Compound & Symmetry & Functional & Result \\
\hline
monoclinic InGa$_2$P$_2$Sb & Cm & DFT-r2SCAN & volume of the conventional unit cell 597.2 Å³; number of formula units Z 4; volume per atom 24.88 Å³ \\
orthorhombic LaTeBr & Pmmn & r²SCAN+rVV10 & unit cell volume 234.8 Å³; number of atoms in the cell 6 \\
monoclinic Rb$_2$ZrCl$_4$Br$_2$ & C2/m & DFT-HSE06 & unit cell volume 601.9 Å³; number of formula units Z 2 \\
hexagonal CaZnSSe & P6$_3$mc & DFT-PBEsol & unit cell volume (Z = 2) 210.8 Å³ \\
U2N3 & P-3m1 & DFT-r2SCAN & conventional cell volume (5 atoms) 68.60 Å³ \\
triclinic Mg$_2$TiNbO$_5$N & P1 & DFT-r2SCAN & unit-cell volume (10 atoms) 107.2 Å³ \\
trigonal MgZn$_3$S$_4$ & P3m1 & PET-MAD-S 1.6+D3(BJ) (machine-learned potential) & volume of the unit cell 160.3 Å³; number of atoms in the cell 8; volume per atom 20.04 Å³ \\
orthorhombic Ba$_3$CaS$_4$ & Cmmm & DFT-PBEsol & unit-cell volume 470.7 Å³; number of atoms in the cell 16 \\
orthorhombic Ge$_3$C$_2$ & Imm2 & GFN1-xTB (tight binding) & volume of the conventional unit cell (Z = 4) 290.4 Å³ \\
RbIrTe2 & P63/mmc & vdW-DF3-opt2 & volume of the unit cell (Z = 2) 235.2 Å³ \\
orthorhombic NaAuSe & Cmcm & r²SCAN+rVV10 & unit cell volume 287.2 Å³; number of formula units Z 4; volume per atom 23.93 Å³ \\
stannite-type Cu$_2$MgSnSe$_4$ & - & PET-OMat-S (machine-learned potential) & unit-cell volume (Z = 2) 394.9 Å³ \\
monoclinic Na$_2$LiCa$_6$N$_3$Se$_3$ & C2/m & DFT-r2SCAN & volume of the conventional unit cell (Z = 2) 596.6 Å³ \\
B2 RuAl & Pm-3m & DFT-r2SCAN & unit cell volume (Z = 1) 26.52 Å³; volume per atom 13.26 Å³ \\
tetragonal Nb$_2$Fe$_3$ & I4/mmm & DFT-PBEsol & volume of the conventional unit cell 133.9 Å³; number of atoms in the cell 10 \\
rhombohedral Mg$_2$Cd$_3$S$_2$Se$_3$ & R3m & BEEF-vdW & unit-cell volume (hexagonal axes) 825.6 Å³; number of formula units Z 3 \\
CaPb4TeSe4 & I4/m & PET-OMat-S (machine-learned potential) & conventional cell volume (20 atoms) 610.4 Å³ \\
Sr3W2O9 & C2/c & DFT-HSE06 & unit cell volume (Z = 4) 726.9 Å³ \\
Sc6SnGeO4 & C2/m & DFT-PBEsol & unit cell volume 333.1 Å³; number of formula units Z 2 \\
Sc4SnSiN & Cmcm & DFT-r2SCAN & cell volume (Z = 4) 539.3 Å³ \\
orthorhombic Cu$_3$Ag & Pmmn & DFT-r2SCAN & conventional cell volume (Z = 2) 103.9 Å³ \\
orthorhombic SiGeO$_2$S$_2$ & Cmmm & MACE-MPA-0 (machine-learned potential) & cell volume 162.2 Å³; number of formula units Z 2; volume per atom 13.52 Å³ \\
rhombohedral NaZr$_2$SbTe$_2$ & R-3m & DFT-HSE06 & conventional cell volume (hexagonal axes) 486.3 Å³; number of formula units Z 3 \\
fcc Pt & - & DFT-PBEsol & cell volume 59.90 Å³; number of atoms in the cell 4 \\